Computed values

In$_2$(CN$_2$)$_3$ (R$\bar{3}$c, #167), point defect In$_{N}$ | r2SCAN with HSE06 band edges | emission width at 300 K (electron capture at charge +4) 0.45 eV
ZnAl$_2$O$_4$ spinel, point defect Zn$_{Al}$ | DFT-HSE06 (remark: further charges may be stable) | emission width at 300 K (electron capture at charge 0) 0.61 eV
Ca$_3$MgO$_4$ (Cmmm, #65), point defect v$_{O}$, Wyckoff position 4h (0.26, 0, 0.5) | r2SCAN with HSE06 band edges (remark: further charges may be stable) | emission width at 300 K (electron capture at charge +2) 0.60 eV
kyanite-type Al$_2$GeO$_5$, point defect Ga$_{Ge}$, 2i Wyckoff site with reduced coordinates (0.21, 0.7, 0.07) | r2SCAN with HSE06 band edges (remark: further charges may be stable) | emission width at 300 K (electron capture at charge 0) 0.77 eV
ordered Ga$_{0.5}$Al$_{0.5}$P (P$\bar{4}$m2, #115), point defect P$_{Al}$ | r2SCAN with HSE06 band edges | emission width at 300 K (hole capture at charge +1) 0.31 eV
rhombohedral BaTiO3 (R3m), Cu on Ti's site | DD-RSH-CAM (remark: further charges may be stable) | emission width at 300 K (electron capture at charge -1) 0.75 eV
CaGe$_2$O$_5$ (Pbam, #55), point defect Ge$_{Ca}$ | r2SCAN with HSE06 band edges | emission width at 300 K (hole capture at charge 0) 0.67 eV
ordered Hf$_{0.5}$Zr$_{0.5}$O$_2$ (P2$_1$, #4), point defect Ce$_{Zr}$ | DFT-HSE06 | emission width at 300 K (hole capture at charge -1) 0.68 eV
Lu$_4$Hf$_3$O$_{12}$ (P$\bar{1}$, #2), point defect Lu$_{i}$ | r2SCAN with HSE06 band edges (remark: further charges may be stable) | emission width at 300 K (hole capture at charge +2) 0.57 eV
ordered Cd$_{0.125}$Zn$_{0.875}$Se (F$\bar{4}$3m, #216), point defect Se$_{Cd}$ | r2SCAN with HSE06 band edges (remark: further charges may be stable) | emission width at 300 K (electron capture at charge +1) 0.36 eV
ordered CaHf$_{0.5}$Zr$_{0.5}$O$_3$ (P2$_1$/c, #14), point defect Li$_{Ca}$ | r2SCAN with HSE06 band edges | emission width at 300 K (electron capture at charge 0) 0.69 eV
Pb4Zr3TiO12 (P1), Gd on Pb's site, site 1a at 0 0 0 | r2SCAN with HSE06 band edges (remark: further charges may be stable) | emission width at 300 K (hole capture at charge 0) 0.61 eV
tetragonal mercury beryllium telluride (HgBeTe2) (I-42d, tetragonal), Te_Hg center | r2SCAN+rVV10 with HSE06 band edges | emission width at 300 K (hole capture at charge -1) 0.41 eV
ZnSeO$_3$ (Pnma, #62), point defect Cl$_{O}$, 8d site (0.19, 0.08, 0.37) | r2SCAN with HSE06 band edges | emission width at 300 K (hole capture at charge 0) 0.65 eV
ordered Sn$_{0.75}$Ge$_{0.25}$O$_2$ (Immm, #71), point defect Ge$_{Sn}$, 4f position, fractional coordinates 0.25, 0.5, 0 | r2SCAN with HSE06 band edges | emission width at 300 K (electron capture at charge +1) 0.65 eV
magnesite (MgCO$_3$) (R$\bar{3}$c, #167), point defect Sc$_{Mg}$ | r2SCAN with HSE06 band edges | emission width at 300 K (hole capture at charge 0) 0.71 eV
normal spinel Mg$_2$TiO$_4$, point defect Cl$_{O}$ | r2SCAN with HSE06 band edges (remark: further charges may be stable) | emission width at 300 K (hole capture at charge 0) 0.67 eV
La2MoO6 (I41/acd), interstitial La | r2SCAN with HSE06 band edges | emission width at 300 K (hole capture at charge +2) 0.44 eV
Ca$_3$SbBO$_3$ (P6$_3$/mmc, #194), point defect O$_{Sb}$ | r2SCAN with HSE06 band edges | emission width at 300 K (electron capture at charge +1) 0.48 eV
CaZrSi$_2$O$_7$ (C2, #5), point defect Tm$_{Ca}$ | r2SCAN with HSE06 band edges (remark: further charges may be stable) | emission width at 300 K (hole capture at charge 0) 0.75 eV
molybdenite (MoS$_2$) (P6$_3$/mmc, #194), point defect Bi$_{S}$ | DFT-HSE06 | emission width at 300 K (electron capture at charge 0) 0.17 eV
Cs$_2$ZrF$_6$ (P$\bar{3}$m1, #164), point defect Sc$_{Zr}$ | r2SCAN with HSE06 band edges (remark: further charges may be stable) | emission width at 300 K (electron capture at charge 0) 0.99 eV
Sr$_2$MgWO$_6$ (I4/m, #87), point defect v$_{Sr}$ | r2SCAN with HSE06 band edges (remark: further charges may be stable) | emission width at 300 K (electron capture at charge -1) 0.71 eV
V2O5 (Cmcm), Mo on V's site | r2SCAN+rVV10 with HSE06 band edges | emission width at 300 K (hole capture at charge 0) 0.41 eV